Simulation summary

We ran HSE06 on intermetallic Ir$_{4}$Rh$_{4}$Ni(110) surface (I4/mmm) (11.3 Å thick layer) and found that its near-Fermi-level density of states (DOS, window half-width ≈ 0.2 eV) is 0.781 states/eV per atom.
When LaRh2Si2N (I4/mmm) is calculated with OFR2, the near-Fermi-level density of states (DOS, window half-width ≈ 0.2 eV) is 0.363 states/eV per atom.
We ran mBEEF on zeta-Ta$_{4}$C$_{3}$ and found that its near-Fermi-level density of states (DOS, window half-width ≈ 0.2 eV) is 0.226 states/eV per atom.
When La₃AuN₃ (P4/mmm, No. 123) is calculated with HSE03+SOC, the near-Fermi-level density of states (DOS, window half-width ≈ 0.2 eV) is 0.231 states/eV per atom.
When Mo$_{2}$N (molybdenum nitride) (P$\bar{3}$1m) is calculated with OFR2, the near-Fermi-level density of states (DOS, window half-width ≈ 0.2 eV) is 0.648 states/eV per atom.
When Nb$_{3}$As (niobium arsenide) (Pm$\bar{3}$n) is calculated with PBEsol (remark: doubtful), the near-Fermi-level density of states (DOS, window half-width ≈ 0.2 eV) is 0.553 states/eV per atom.
When intermetallic FeCoCd (P6$_{3}$/mmc) is calculated with PBEsol, the near-Fermi-level density of states (DOS, window half-width ≈ 0.2 eV) is 1.048 states/eV per atom, the spin polarisation near the Fermi level is -64.43 % and the largest single-site spin moment (m$_{max}$) is 2.662 μ_B.
We ran HSE03+SOC on intermetallic LaSc$_{2}$Zn (P4mm) and found that its near-Fermi-level density of states (DOS, window half-width ≈ 0.2 eV) is 1.282 states/eV per atom and its average electron speed at the Fermi level is 1.808 10⁵ m/s.
We ran OFR2 on V$_{4}$ZnAlC$_{2}$ (vanadium zinc aluminum carbide) (P$\bar{6}$m2) and found that its near-Fermi-level density of states (DOS, window half-width ≈ 0.2 eV) is 0.606 states/eV per atom.
We ran HSE06 on intermetallic ZrRuNiAl (F$\bar{4}$3m) and found that its near-Fermi-level density of states (DOS, window half-width ≈ 0.2 eV) is 0.557 states/eV per atom, its average electron speed at the Fermi level is 4.698 10⁵ m/s, its elastic stiffness c11 is 158.3 GPa, its elastic stiffness c12 is 198.8 GPa and its elastic stiffness c44 is 89.87 GPa.
When intermetallic Nb$_{3}$Ru$_{3}$Ga$_{2}$ (R3m) (lattice parameters set to V$_{3}$Ru$_{3}$Ga$_{2}$ values) is calculated with r2SCAN-L, the near-Fermi-level density of states (DOS, window half-width ≈ 0.2 eV) is 0.689 states/eV per atom.
When intermetallic Cd$_{5}$Al$_{3}$ (P4/mmm) is calculated with LDA, the near-Fermi-level density of states (DOS, window half-width ≈ 0.2 eV) is 0.353 states/eV per atom.
When the (110) surface plane of CoNiAs (cobalt nickel arsenide) (F$\bar{4}$3m) (3.8 Å thick layer) is calculated with WC, the near-Fermi-level density of states (DOS, window half-width ≈ 0.2 eV) is 1.135 states/eV per atom.
When Pb$_{2}$TiNbO$_{6}$ (lead titanium niobium oxide) (P4/mmm) is calculated with r2SCAN+rVV10+SOC, the near-Fermi-level density of states (DOS, window half-width ≈ 0.2 eV) is 0.287 states/eV per atom.
We ran HSE06 on CdY$_{3}$C (cadmium yttrium carbide) (Pm$\bar{3}$m) (lattice parameters set to MgY$_{3}$C values) and found that its near-Fermi-level density of states (DOS, window half-width ≈ 0.2 eV) is 1.058 states/eV per atom.
We ran PBEsol on hexagonal Pd$_{2}$Ge (+1% biaxial strain parallel to (0001)) and found that its near-Fermi-level density of states (DOS, window half-width ≈ 0.2 eV) is 0.240 states/eV per atom, its energy relative to the unstrained structure is 1.134 meV per atom and its average in-plane stress (σ$_{xx}$ + σ$_{yy}$)/2 (tensile > 0) is 0.966 GPa.
We ran LDA on Ti4Ga3Hg (I4/mmm) and found that its near-Fermi-level density of states (DOS, window half-width ≈ 0.2 eV) is 0.800 states/eV per atom.
When Fe2CoSn3 (Cmmm) is calculated with PBEsol, the near-Fermi-level density of states (DOS, window half-width ≈ 0.2 eV) is 0.818 states/eV per atom, the spin polarisation near the Fermi level is -54.01 %, the polycrystalline shear modulus in the Voigt-Reuss-Hill approximation is 62.14 GPa, the E$_{Hill}$ is 161.8 GPa, the largest single-site spin moment (m$_{max}$) is 1.500 μ_B and the Poisson's ratio (Hill) is 0.302.
We ran rVV10 on intermetallic Co$_{2}$NiIn$_{3}$ (C2/m) and found that its near-Fermi-level density of states (DOS, window half-width ≈ 0.2 eV) is 0.654 states/eV per atom.
When the (010) surface plane of Mg$_{2}$ZnSi (magnesium zinc silicide) (Amm2) (11.7 Å thick layer) is calculated with WC, the near-Fermi-level density of states (DOS, window half-width ≈ 0.2 eV) is 0.337 states/eV per atom.
When intermetallic Zr$_{4}$CdGa (I422) is calculated with OFR2, the near-Fermi-level density of states (DOS, window half-width ≈ 0.2 eV) is 1.144 states/eV per atom.
We ran HSE06 on intermetallic Ru$_{3}$PtAl$_{4}$ (Pmmm) and found that its near-Fermi-level density of states (DOS, window half-width ≈ 0.2 eV) is 0.244 states/eV per atom.
We ran HSE06 on Ba3AlO (Pm-3m) and found that its near-Fermi-level density of states (DOS, window half-width ≈ 0.2 eV) is 0.900 states/eV per atom.
We ran PBEsol+SOC on CuMg$_{3}$O$_{4}$ (copper magnesium oxide) (R$\bar{3}$m) and found that its near-Fermi-level density of states (DOS, window half-width ≈ 0.2 eV) is 0.508 states/eV per atom, its largest single-site spin moment (m$_{max}$) is 0.605 μ_B and its largest single-atom μ$_{orb}$ (magnitude) is 0.081 μ_B.